Simulation summary

Ba3Y(BO3)3 (space group R-3)
functional: r2SCAN
ω$_{LO}$,max: 1315 cm-1

SrCa3Sn4O12 (space group Pm)
functional: r2SCAN
ω$_{LO}$,max: 734 cm-1